## Y2NiZn (Amm2)
r²SCAN results
ε<sub>1</sub> at 633 nm: -5.1
imaginary part of the relative permittivity at 633 nm: 15

## MgRuPtGa (F-43m)
r²SCAN results
ε<sub>1</sub> at 633 nm: 0.09
imaginary part of the relative permittivity at 633 nm: 17

## RhTe (No. 14)
r²SCAN results
ε<sub>1</sub> at 633 nm: 1.2
imaginary part of the relative permittivity at 633 nm: 23

## GaNi<sub>4</sub>P (No. 26)
r²SCAN results
ε<sub>1</sub> at 633 nm: 1.6
imaginary part of the relative permittivity at 633 nm: 22

## Au8Zn2Sn (C2/m)
r²SCAN results
ε<sub>1</sub> at 633 nm: -17
imaginary part of the relative permittivity at 633 nm: 15

## V2Ru2Ge (R-3m)
r²SCAN results
ε<sub>1</sub> at 633 nm: 18
imaginary part of the relative permittivity at 633 nm: 32

## NiPtTi<sub>2</sub> (No. 59)
r²SCAN results
ε<sub>1</sub> at 633 nm: 3.3
imaginary part of the relative permittivity at 633 nm: 23

## CrRh<sub>4</sub> (No. 87)
r²SCAN results
ε<sub>1</sub> at 633 nm: -26
imaginary part of the relative permittivity at 633 nm: 41

## Al<sub>4</sub>PtZn (No. 141)
r²SCAN results
ε<sub>1</sub> at 633 nm: -1.9
imaginary part of the relative permittivity at 633 nm: 6.5

## Au<sub>2</sub>SbSr (No. 63)
r²SCAN results
ε<sub>1</sub> at 633 nm: 7.3
imaginary part of the relative permittivity at 633 nm: 16

## CeMg<sub>3</sub> (No. 225)
r²SCAN results
ε<sub>1</sub> at 633 nm: -5.0
imaginary part of the relative permittivity at 633 nm: 22

## Os<sub>2</sub>Ti<sub>5</sub> (No. 166)
r²SCAN results
ε<sub>1</sub> at 633 nm: 20
imaginary part of the relative permittivity at 633 nm: 21

## Cu<sub>2</sub>Si<sub>2</sub>Sr<sub>3</sub> (No. 12)
r²SCAN results
ε<sub>1</sub> at 633 nm: 5.8
imaginary part of the relative permittivity at 633 nm: 15

## CuAg4Au4 (I4/mmm)
r²SCAN results
ε<sub>1</sub> at 633 nm: -14
imaginary part of the relative permittivity at 633 nm: 2.6

## Cu<sub>15</sub>Pd<sub>2</sub>Y<sub>2</sub> (No. 166)
r²SCAN results
ε<sub>1</sub> at 633 nm: -6.2
imaginary part of the relative permittivity at 633 nm: 15

## MgCu3Al9 (C2/m)
r²SCAN results
ε<sub>1</sub> at 633 nm: -32
imaginary part of the relative permittivity at 633 nm: 34

## RhZn<sub>5</sub>Zr<sub>6</sub> (No. 71)
r²SCAN results
ε<sub>1</sub> at 633 nm: 1.9
imaginary part of the relative permittivity at 633 nm: 24

## IrPt<sub>4</sub>U (No. 216)
r²SCAN results
ε<sub>1</sub> at 633 nm: -5.1
imaginary part of the relative permittivity at 633 nm: 33

## AlLa<sub>2</sub>Ni<sub>4</sub>Si (No. 164)
r²SCAN results
ε<sub>1</sub> at 633 nm: -4.3
imaginary part of the relative permittivity at 633 nm: 16

## Rh<sub>9</sub>SnTi<sub>2</sub> (No. 123)
r²SCAN results
ε<sub>1</sub> at 633 nm: -7.0
imaginary part of the relative permittivity at 633 nm: 38

## Ca<sub>2</sub>Ir<sub>4</sub>Si<sub>3</sub>Zn (No. 115)
r²SCAN results
ε<sub>1</sub> at 633 nm: 0.75
imaginary part of the relative permittivity at 633 nm: 19

## Ga<sub>4</sub>Ir<sub>2</sub>Sc (No. 166)
r²SCAN results
ε<sub>1</sub> at 633 nm: 2.7
imaginary part of the relative permittivity at 633 nm: 12

## AlPtTi<sub>2</sub> (No. 216)
r²SCAN results
ε<sub>1</sub> at 633 nm: 22
imaginary part of the relative permittivity at 633 nm: 22

## AgAu<sub>2</sub>Pt (No. 8)
r²SCAN results
ε<sub>1</sub> at 633 nm: -7.8
imaginary part of the relative permittivity at 633 nm: 15